First-principles data

Crystal	Space group	Method	Result
BaHg₃Te₅Zn	P2₁3	r2SCAN+rVV10	unit cell volume (40 atoms) 1355 Å³
AgGaMn₂Se₄	Pmn2₁	r2SCAN+rVV10	unit cell volume 393.0 Å³; number of atoms in the cell 16
Pt4Ga3Al	R3	r2SCAN	unit cell volume (hexagonal axes) 354.7 Å³; number of formula units Z 3
Na2In2GeSe6	Cc	r2SCAN0	unit cell volume (Z = 4) 1278 Å³